Computed values

Calculations on HP2-silicon(IV) sulfide with r2SCAN yield a band center of the strongest IR absorption of 462 cm-1, an IR intensity of the most intense mode of 338 km/mol, a summed IR intensity ΣI_IR of 1219 km/mol and a highest polar LO phonon frequency of 626 cm-1.

With r2SCAN, we obtain for KCa(NH2)3 (No. 14) a band center of the strongest IR absorption of 246 cm-1, an IR intensity of the most intense mode of 484 km/mol, a summed IR intensity ΣI_IR of 2475 km/mol and a highest polar LO phonon frequency of 3481 cm-1.

Calculations on Sr4GeTe5 (No. 79) with r2SCAN+rVV10 and r2SCAN yield a band center of the strongest IR absorption of 39 cm-1, an IR intensity of the most intense mode of 656 km/mol, a summed IR intensity ΣI_IR of 2015 km/mol and a highest polar LO phonon frequency of 176 cm-1.

With r2SCAN+rVV10 and r2SCAN, we obtain for hexagonal indium zinc sulfide (No. 164) a band center of the strongest IR absorption of 246 cm-1, an IR intensity of the most intense mode of 676 km/mol, a summed IR intensity ΣI_IR of 2086 km/mol and a highest polar LO phonon frequency of 397 cm-1.

Calculations on Ag3PtF7 (No. 8) with r2SCAN yield a band center of the strongest IR absorption of 533 cm-1, an IR intensity of the most intense mode of 278 km/mol, a summed IR intensity ΣI_IR of 1683 km/mol and a highest polar LO phonon frequency of 588 cm-1.

Calculations on InAlSnF6 (No. 8) with r2SCAN+rVV10 and r2SCAN yield a band center of the strongest IR absorption of 604 cm-1, an IR intensity of the most intense mode of 570 km/mol, a summed IR intensity ΣI_IR of 3323 km/mol and a highest polar LO phonon frequency of 672 cm-1.

Calculations on magnesium metavanadate (No. 15) with r2SCAN yield a band center of the strongest IR absorption of 665 cm-1, an IR intensity of the most intense mode of 4751 km/mol, a summed IR intensity ΣI_IR of 9793 km/mol and a highest polar LO phonon frequency of 1052 cm-1.

Calculations on Ca3Ga2P4 (C2/c) with r2SCAN yield a band center of the strongest IR absorption of 271 cm-1, an IR intensity of the most intense mode of 1308 km/mol, a summed IR intensity ΣI_IR of 5280 km/mol and a highest polar LO phonon frequency of 387 cm-1.

Calculations on Zn3SeS2 (Cc) with r2SCAN yield a band center of the strongest IR absorption of 277 cm-1, an IR intensity of the most intense mode of 328 km/mol, a summed IR intensity ΣI_IR of 1476 km/mol and a highest polar LO phonon frequency of 337 cm-1.

With r2SCAN, we obtain for Cu2AlBS4 (No. 82) a band center of the strongest IR absorption of 602 cm-1, an IR intensity of the most intense mode of 1124 km/mol, a summed IR intensity ΣI_IR of 2834 km/mol and a highest polar LO phonon frequency of 631 cm-1.

Calculations on Zr(SeO3)2 (P21/c) with r2SCAN yield a band center of the strongest IR absorption of 680 cm-1, an IR intensity of the most intense mode of 2469 km/mol, a summed IR intensity ΣI_IR of 10020 km/mol and a highest polar LO phonon frequency of 914 cm-1.

Calculations on brownmillerite-type Ca2MnFeO5 with r2SCAN+U and HSE06 yield a band center of the strongest IR absorption of 593 cm-1, an IR intensity of the most intense mode of 1146 km/mol, a summed IR intensity ΣI_IR of 7812 km/mol and a highest polar LO phonon frequency of 758 cm-1.